DFT results

Crystal; Symmetry; Method; Result
monoclinic In2Pd2Sr; No. 12; r²SCAN; "absolute value of the nuclear quadrupole coupling constant of palladium 139 MHz; highest zero-field quadrupole resonance frequency of the Pd nuclei 39.8 MHz; principal component of the electric field gradient at the indium site 5.63 ×10²¹ V/m²; EFG asymmetry parameter η at the In site 0.06; absolute value of the nuclear quadrupole coupling constant of indium 105 MHz; highest zero-field quadrupole resonance frequency of the In nuclei 17.5 MHz"
Ca2Ir4CuGe3; P-4m2; r²SCAN; "absolute value of the nuclear quadrupole coupling constant of copper 9.83 MHz; highest zero-field quadrupole resonance frequency of the Cu nuclei 4.92 MHz"
hexagonal MnPo2Rb2S6; No. 193; r²SCAN+rVV10; "absolute value of the nuclear quadrupole coupling constant of manganese 1.48 MHz; highest zero-field quadrupole resonance frequency of the Mn nuclei 0.444 MHz; principal component of the electric field gradient at the polonium site -5.23 ×10²¹ V/m²; EFG asymmetry parameter η at the Po site 0.00; principal component of the electric field gradient at the sulfur site -8.28 ×10²¹ V/m²; EFG asymmetry parameter η at the S site 0.05"
monoclinic BrCl6HRu; No. 5; r²SCAN+rVV10; "absolute value of the nuclear quadrupole coupling constant of hydrogen 0.042 MHz; highest zero-field quadrupole resonance frequency of the H nuclei 0.035 MHz; principal component of the electric field gradient at the bromine site 124 ×10²¹ V/m²; EFG asymmetry parameter η at the Br site 0.00; absolute value of the nuclear quadrupole coupling constant of bromine 926 MHz; highest zero-field quadrupole resonance frequency of the Br nuclei 463 MHz"
rhombohedral BiO6RhSr3; No. 167; r²SCAN; "absolute value of the nuclear quadrupole coupling constant of bismuth 34.7 MHz; highest zero-field quadrupole resonance frequency of the Bi nuclei 5.79 MHz; principal component of the electric field gradient at the rhodium site 1.46 ×10²¹ V/m²; EFG asymmetry parameter η at the Rh site 0.00; principal component of the electric field gradient at the oxygen site 6.41 ×10²¹ V/m²; EFG asymmetry parameter η at the O site 0.66"
triclinic MnC10O2N8H8; No. 2; r²SCAN+rVV10; "absolute value of the nuclear quadrupole coupling constant of oxygen 15.7 MHz; highest zero-field quadrupole resonance frequency of the O nuclei 4.42 MHz"
tetragonal Ga4MgSr2Zn3; No. 115; r²SCAN; "absolute value of the nuclear quadrupole coupling constant of magnesium 2.92 MHz; highest zero-field quadrupole resonance frequency of the Mg nuclei 0.875 MHz"
HfZrSbP; P63mc; r²SCAN; "absolute value of the nuclear quadrupole coupling constant of zirconium 7.43 MHz; highest zero-field quadrupole resonance frequency of the Zr nuclei 2.23 MHz; principal component of the electric field gradient at the antimony site -4.14 ×10²¹ V/m²; EFG asymmetry parameter η at the Sb site 0.00; absolute value of the nuclear quadrupole coupling constant of antimony 54.4 MHz; highest zero-field quadrupole resonance frequency of the Sb nuclei 16.3 MHz"
trigonal AlCr8HfTa2; No. 156; r²SCAN; "absolute value of the nuclear quadrupole coupling constant of aluminum 0.378 MHz; highest zero-field quadrupole resonance frequency of the Al nuclei 0.113 MHz"
orthorhombic CoErGa; No. 62; r²SCAN; "absolute value of the nuclear quadrupole coupling constant of gallium 20.7 MHz; highest zero-field quadrupole resonance frequency of the Ga nuclei 10.4 MHz"
hexagonal BaGe2Pd4Sr; No. 187; r²SCAN; "absolute value of the nuclear quadrupole coupling constant of strontium 51.8 MHz; highest zero-field quadrupole resonance frequency of the Sr nuclei 8.64 MHz; principal component of the electric field gradient at the germanium site 8.40 ×10²¹ V/m²; EFG asymmetry parameter η at the Ge site 0.00; absolute value of the nuclear quadrupole coupling constant of germanium 39.8 MHz; highest zero-field quadrupole resonance frequency of the Ge nuclei 6.63 MHz"
tetragonal Ga2S4Sb; No. 126; r²SCAN; "absolute value of the nuclear quadrupole coupling constant of sulfur 10.7 MHz; highest zero-field quadrupole resonance frequency of the S nuclei 5.44 MHz"
orthorhombic BiCs2Na; No. 63; r²SCAN+rVV10; "absolute value of the nuclear quadrupole coupling constant of sodium 7.56 MHz; highest zero-field quadrupole resonance frequency of the Na nuclei 3.78 MHz; principal component of the electric field gradient at the bismuth site 10.6 ×10²¹ V/m²; EFG asymmetry parameter η at the Bi site 0.63; absolute value of the nuclear quadrupole coupling constant of bismuth 108 MHz; highest zero-field quadrupole resonance frequency of the Bi nuclei 17.4 MHz"
cubic GeIrSr; No. 198; r²SCAN; "absolute value of the nuclear quadrupole coupling constant of germanium 65.3 MHz; highest zero-field quadrupole resonance frequency of the Ge nuclei 10.9 MHz"
orthorhombic CoMg2RuSb2; No. 72; r²SCAN; "absolute value of the nuclear quadrupole coupling constant of cobalt 30.2 MHz; highest zero-field quadrupole resonance frequency of the Co nuclei 6.47 MHz; principal component of the electric field gradient at the ruthenium site 1.64 ×10²¹ V/m²; EFG asymmetry parameter η at the Ru site 0.68; absolute value of the nuclear quadrupole coupling constant of ruthenium 18.2 MHz; highest zero-field quadrupole resonance frequency of the Ru nuclei 5.09 MHz"
Mg2PdGa; P63/mmc; r²SCAN; "absolute value of the nuclear quadrupole coupling constant of gallium 54.8 MHz; highest zero-field quadrupole resonance frequency of the Ga nuclei 27.4 MHz"
CsRu(NH3)6(ClO4)2Cl2; R-3; r²SCAN+rVV10; "absolute value of the nuclear quadrupole coupling constant of ruthenium 255 MHz; highest zero-field quadrupole resonance frequency of the Ru nuclei 76.6 MHz; principal component of the electric field gradient at the nitrogen site -3.54 ×10²¹ V/m²; EFG asymmetry parameter η at the N site 0.07; absolute value of the nuclear quadrupole coupling constant of nitrogen 1.75 MHz; highest zero-field quadrupole resonance frequency of the N nuclei 1.34 MHz"
rhombohedral B6CaIr12; No. 166; r²SCAN; "absolute value of the nuclear quadrupole coupling constant of boron 0.578 MHz; highest zero-field quadrupole resonance frequency of the B nuclei 0.322 MHz"
pyrochlore Ca2O7Sb2; -; r²SCAN; "absolute value of the nuclear quadrupole coupling constant of antimony 13.0 MHz; highest zero-field quadrupole resonance frequency of the Sb nuclei 3.90 MHz"
monoclinic AgCdInSe3; No. 8; r²SCAN+rVV10; "absolute value of the nuclear quadrupole coupling constant of indium 119 MHz; highest zero-field quadrupole resonance frequency of the In nuclei 19.7 MHz"
monoclinic C3H6NNaO4; No. 14; r²SCAN+rVV10; "absolute value of the nuclear quadrupole coupling constant of nitrogen 5.90 MHz; highest zero-field quadrupole resonance frequency of the N nuclei 5.10 MHz"
cubic Ni4UZn; No. 216; r²SCAN; "absolute value of the nuclear quadrupole coupling constant of zinc 0.958 MHz; highest zero-field quadrupole resonance frequency of the Zn nuclei 0.287 MHz"
Tl2TiI4Cl2; C2/m; r²SCAN+rVV10; "absolute value of the nuclear quadrupole coupling constant of chlorine 9.86 MHz; highest zero-field quadrupole resonance frequency of the Cl nuclei 4.97 MHz"
monoclinic CeCuMgS3; No. 11; r²SCAN; "absolute value of the nuclear quadrupole coupling constant of magnesium 2.36 MHz; highest zero-field quadrupole resonance frequency of the Mg nuclei 0.691 MHz"
hexagonal CsI3V; No. 194; r²SCAN+U+rVV10; "absolute value of the nuclear quadrupole coupling constant of vanadium 0.240 MHz; highest zero-field quadrupole resonance frequency of the V nuclei 0.051 MHz; principal component of the electric field gradient at the iodine site -19.3 ×10²¹ V/m²; EFG asymmetry parameter η at the I site 0.62; absolute value of the nuclear quadrupole coupling constant of iodine 321 MHz; highest zero-field quadrupole resonance frequency of the I nuclei 90.5 MHz"
cubic Ca3GaO; No. 221; r²SCAN; "absolute value of the nuclear quadrupole coupling constant of gallium 16.0 MHz; highest zero-field quadrupole resonance frequency of the Ga nuclei 7.99 MHz; principal component of the electric field gradient at the oxygen site -0.79 ×10²¹ V/m²; EFG asymmetry parameter η at the O site 0.00; absolute value of the nuclear quadrupole coupling constant of oxygen 0.492 MHz; highest zero-field quadrupole resonance frequency of the O nuclei 0.148 MHz"
K3NaBe2H8; P-3m1; r²SCAN; "absolute value of the nuclear quadrupole coupling constant of beryllium 0.296 MHz; highest zero-field quadrupole resonance frequency of the Be nuclei 0.148 MHz"
Ca2Au15In2; R-3m; r²SCAN; "absolute value of the nuclear quadrupole coupling constant of indium 191 MHz; highest zero-field quadrupole resonance frequency of the In nuclei 31.9 MHz"
BaMnCoAs2; I-4m2; r²SCAN; "absolute value of the nuclear quadrupole coupling constant of manganese 19.5 MHz; highest zero-field quadrupole resonance frequency of the Mn nuclei 5.75 MHz; principal component of the electric field gradient at the cobalt site -1.92 ×10²¹ V/m²; EFG asymmetry parameter η at the Co site 0.25; absolute value of the nuclear quadrupole coupling constant of cobalt 19.5 MHz; highest zero-field quadrupole resonance frequency of the Co nuclei 4.15 MHz"
monoclinic BaCuF6Ga; No. 5; r²SCAN; "absolute value of the nuclear quadrupole coupling constant of copper 26.7 MHz; highest zero-field quadrupole resonance frequency of the Cu nuclei 13.7 MHz; principal component of the electric field gradient at the gallium site -2.27 ×10²¹ V/m²; EFG asymmetry parameter η at the Ga site 0.31; absolute value of the nuclear quadrupole coupling constant of gallium 9.38 MHz; highest zero-field quadrupole resonance frequency of the Ga nuclei 4.77 MHz"
tetragonal Pd2Pt9Ti; No. 123; r²SCAN; "absolute value of the nuclear quadrupole coupling constant of palladium 29.3 MHz; highest zero-field quadrupole resonance frequency of the Pd nuclei 8.79 MHz"
BaSrCaWO6; Cm; r²SCAN; "absolute value of the nuclear quadrupole coupling constant of strontium 23.0 MHz; highest zero-field quadrupole resonance frequency of the Sr nuclei 3.80 MHz; principal component of the electric field gradient at the calcium site -0.77 ×10²¹ V/m²; EFG asymmetry parameter η at the Ca site 0.49; absolute value of the nuclear quadrupole coupling constant of calcium 0.759 MHz; highest zero-field quadrupole resonance frequency of the Ca nuclei 0.159 MHz"